Computed values

1. Li3VTe4 in P-43m: PET-OMAD-S+D3(BJ) (machine-learned potential) softest optical mode frequency at q = 0 (negative if unstable) -31.28 cm⁻¹
2. YCo4Sn2Ge4(0 0 1) surface in #121, 12.5 Å film: HSE12s work function 4.88 eV
3. Ti6Mn5Ir in #71: DFT (r2SCAN) N(EF) with SOC 0.66 per eV per atom, E_coh (SOC) 4.52 eV/atom
4. amorphous Al25Hf12.5O62.5, chromium dopant on an aluminum site, mean over sites: hybrid DFT (HSE06) (remark: this method missed its lab check; a learned potential made the glass) vertical charge transition level above the VBM, charge +2 to +1 2.48 eV, vertical charge transition level below the CBM, charge +2 to +1 3.25 eV, vertical charge transition level above the VBM, charge +1 to 0 3.68 eV, vertical charge transition level below the CBM, charge +1 to 0 2.05 eV
5. Sr2MgRuSi2 in P4/nmm: DFT (r2SCAN) calculated band gap 0.00 eV
6. CsGd(NH2)4 in Cc: DFT (r2SCAN) formation energy per atom -0.59 eV/atom
7. InAlN2 in #156, -0.5% biaxial strain in the (11-20) plane: OFR2 volume per atom 12.9 Å^3/atom
8. SrMgCu10 in #47: DFT (r2SCAN) real part of the dielectric function at 633 nm -12, imaginary part of the dielectric constant at a wavelength of 633 nm 11
9. BaPd(SO4)2 in C2/m, Ba vacancy, in the growth that favours it most: r²SCAN with HSE06 band edges (remark: further charges may be stable) defect formation energy at mid-gap 0.86 eV
10. Pb2CaMoO6 in #12: DFT (PBEsol) softest optical mode frequency at q = 0 (negative if unstable) -26.45 cm⁻¹, orientationally averaged electronic relative permittivity εr,∞ 7.210, n∞ (orientational average) 2.685
11. Cu2CoGa in #216: DFT (r2SCAN) 4p orbital population per Ga atom (occupied states) 2.9, DOS-weighted average of E − EF over occupied Ga 4p states -3.94 eV
12. NaScVBr6 in #163: r²SCAN+U+rVV10 formation energy per atom -1.66 eV/atom
13. CoRuNi4Zn2C2 in #139: DFT (PBEsol) calculated band gap 0.00 eV
14. K2TlAlF6 in #148: DFT (r2SCAN) CBM effective mass 1.40 mₑ
15. ZrFe2B2 in #139: DFT (r2SCAN) 4d orbital population per Zr atom (occupied states) 3.0, DOS-weighted average of E − EF over occupied Zr 4d states -3.18 eV, 3d orbital population per Fe atom (occupied states) 6.7, DOS-weighted average of E − EF over occupied Fe 3d states -2.84 eV, 2p orbital population per B atom (occupied states) 2.7, DOS-weighted average of E − EF over occupied B 2p states -3.76 eV
16. NaYb2OsO6 in Pmn21: r²SCAN shifted to the HSE06 gap refractive index along the a axis at 589 nm 2.30, n (E ∥ b, λ = 589 nm) 2.09, RI at 589 nm (along c) 2.45
17. Mn3Ru4Al in #47: DFT (r2SCAN) density of electronic states at εF 0.57 per eV per atom
18. Sc5Co2Sn in I4/mcm: DFT (r2SCAN) modulus of the Co atomic spin moment with SO coupling 1.00 μ_B
19. Be5Hf in P6/mmm: SevenNet-l3i5 (machine-learned potential) volume per atom 10.1 Å^3/atom
20. Sc2WO6 in #150: GW (G0W0 from r²SCAN) calculated band gap 4.84 eV
21. ZnGa2Al4 in #11: DFT (r2SCAN) density of electronic states at εF 0.37 per eV per atom
22. Fe7CoRh6 in #148, u: 4.5, double counting: fixed, bands: r2scan, kelvin: 600: r²SCAN+DMFT at 600 K with U = 4.5 eV and a fixed double counting, paramagnetic band gap of the paramagnetic state from DMFT 0.0 eV, maximum persistent local moment μ_loc (one Cartesian component, paramagnetic DMFT) 2.71 μ_B, highest DMFT-calculated instantaneous local moment along the quantization axis 2.92 μ_B
23. Cu3TaSe2S2 in #35, free holes: HSE06 + SOC absolute Seebeck coefficient S(T = 900 K) at doping level N = 1e+18 cm⁻³ 712 μV K⁻¹, absolute Seebeck coefficient S(T = 900 K) at doping level N = 1e+19 cm⁻³ 514 μV K⁻¹, absolute Seebeck coefficient S(T = 900 K) at doping level N = 1e+20 cm⁻³ 323 μV K⁻¹, absolute Seebeck coefficient S(T = 900 K) at doping level N = 1e+21 cm⁻³ 153 μV K⁻¹
24. In4NAs3 in #160, -2.4% biaxial strain in the (0001) plane: PET-OMat-S (machine-learned potential) total energy per atom referenced to zero strain 10.37 meV atom⁻¹, ⟨σ∥⟩ (tension positive) -2.674 GPa
25. LiScSSe in #9: DFT (PBEsol) static k value 7.9
26. NaCdVO4 in #63, at 300 K: DFT (r2SCAN) wavenumber below which modes carry 50% of the heat in a polycrystal with 100 nm grains 73 cm⁻¹, wavenumber below which modes carry 90% of the heat in a polycrystal with 100 nm grains 342 cm⁻¹
27. CuMn2S4 in #227: DFT (r2SCAN) normalized volume derivative of the magnetic moment, (V/M)(dM/dV) 0.83, bulk modulus B 87.4 GPa
28. amorphous Hf0.62Al0.38O1.272N0.359: r²SCAN+rVV10 (remark: a learned potential made the glass) density ρ 7.693 g/cm^3, modulus of elasticity 163 GPa, average cation coordination number 5.43, mean bond length 2.027 Å, formation energy E_f -3.07 eV/atom
29. Lu3Ru2Pd in P4/mmm: DFT (r2SCAN) 5d orbital population per Lu atom (occupied states) 2.1, DOS-weighted average of E − EF over occupied Lu 5d states -2.13 eV, 4f orbital population per Lu atom (occupied states) 14, DOS-weighted average of E − EF over occupied Lu 4f states -4.00 eV, 4d orbital population per Ru atom (occupied states) 7.5, DOS-weighted average of E − EF over occupied Ru 4d states -1.59 eV
30. K3AgTe4 in #71: r²SCAN+rVV10 5p orbital population per Te atom (occupied states) 4.7, DOS-weighted average of E − EF over occupied Te 5p states -2.15 eV
31. PbZnF6 in #148, at 300 K: DFT (r2SCAN) cubic force at classical thermal amplitudes (% of harmonic) 21, percent of heat-carrying phonon scattering due to four-phonon processes 12, percentage contribution of tunneling to thermal conductivity 8
32. La2SeO5 in #39, at 2 GPa: DFT (r2SCAN) softest optical mode frequency at q = 0 (negative if unstable) -29.83 cm⁻¹, orientationally averaged electronic relative permittivity εr,∞ 3.785, n∞ (orientational average) 1.945